{"compound": "lutetium pyrogermanate", "space_group": "P-1, No. 2", "system": "hole self-trapping", "method": "DFT-r2SCAN", "trapping energy [eV]": 0.93, "energy level above the valence band maximum [eV]": 2.26, "strain energy of the distorted lattice [eV]": 1.33, "hopping energy barrier E_hop [eV]": 0.47}
{"compound": "Mg2TiO4", "space_group": "P4122", "system": "self-trapped hole", "method": "DFT-r2SCAN", "trapping energy [eV]": 0.76, "energy level above the valence band maximum [eV]": 2.24, "strain energy of the distorted lattice [eV]": 1.48, "hopping energy barrier E_hop [eV]": 0.23}
{"compound": "Ge4Se9", "space_group": "Pca2_1, No. 29", "system": "electron self-trapping", "method": "r2SCAN+rVV10", "remark": "no self-trapped carrier was found", "trapping energy [eV]": 0.00}
{"compound": "K2AlF5·H2O", "space_group": "Cmcm, No. 63", "system": "hole self-trapping", "method": "DFT-r2SCAN", "trapping energy [eV]": 1.86, "energy level above the valence band maximum [eV]": 3.96, "strain energy of the distorted lattice [eV]": 2.10, "hopping energy barrier E_hop [eV]": 0.69}
{"compound": "Ag2GeS3", "space_group": "Cmc2_1, No. 36", "system": "hole self-trapping", "method": "DFT-r2SCAN", "remark": "no self-trapped carrier was found", "trapping energy [eV]": 0.00}
{"compound": "ZnBeSe2", "space_group": "I-42d", "system": "self-trapped electron", "method": "DFT-r2SCAN", "remark": "no self-trapped carrier was found", "trapping energy [eV]": 0.00}
{"compound": "Zr3SiO8", "space_group": "I-42m, No. 121", "system": "electron self-trapping", "method": "DFT-r2SCAN", "trapping energy [eV]": 0.57, "level position below the CBM [eV]": 1.38, "strain energy of the distorted lattice [eV]": 0.81, "hopping energy barrier E_hop [eV]": 0.23}
{"compound": "Sc2GeTe4", "space_group": "C2/m", "system": "self-trapped electron", "method": "r2SCAN+rVV10", "remark": "no self-trapped carrier was found", "trapping energy [eV]": 0.00}
{"compound": "GaNa3K6Sb4", "space_group": "P6_3/mmc, No. 194", "system": "hole self-trapping", "method": "r2SCAN+rVV10", "trapping energy [eV]": 0.09, "energy level above the valence band maximum [eV]": 0.54, "strain energy of the distorted lattice [eV]": 0.45}
{"compound": "silver metaborate", "space_group": "Cc, No. 9", "system": "electron self-trapping", "method": "DFT-r2SCAN", "remark": "no self-trapped carrier was found", "trapping energy [eV]": 0.00}
{"compound": "CuLa3SiSe7", "space_group": "P6_3, No. 173", "system": "electron self-trapping", "method": "r2SCAN+rVV10", "remark": "no self-trapped carrier was found", "trapping energy [eV]": 0.00}
{"compound": "Mg5Se4S", "space_group": "Immm", "system": "self-trapped hole", "method": "DFT-r2SCAN", "remark": "no self-trapped carrier was found", "trapping energy [eV]": 0.00}
{"compound": "B2AsP", "space_group": "P-4m2, No. 115", "system": "hole self-trapping", "method": "DFT-r2SCAN", "remark": "no self-trapped carrier was found", "trapping energy [eV]": 0.00}
{"compound": "GaNdBaO4", "space_group": "P2_12_12_1, No. 19", "system": "hole self-trapping", "method": "DFT-r2SCAN", "trapping energy [eV]": 0.59, "energy level above the valence band maximum [eV]": 2.03, "strain energy of the distorted lattice [eV]": 1.44}
{"compound": "lanthanum copper oxyselenide", "space_group": "P4/nmm, No. 129", "system": "hole self-trapping", "method": "DFT-r2SCAN", "remark": "no self-trapped carrier was found", "trapping energy [eV]": 0.00}
{"compound": "Ba(ClO3)2·H2O", "space_group": "C2/c, No. 15", "system": "electron self-trapping", "method": "DFT-r2SCAN", "trapping energy [eV]": 2.62, "level position below the CBM [eV]": 5.55, "strain energy of the distorted lattice [eV]": 2.93, "hopping energy barrier E_hop [eV]": 1.41}